Calculations on Lu (0001) [P63/mmc] grown on TaN (100) [Fm-3m] with r2SCAN+rVV10 yield a work of separation W_sep of 3.21 J m-2, a shortest distance across the interface of 2.23 angstrom and a contact potential across the interface of 0.463 eV.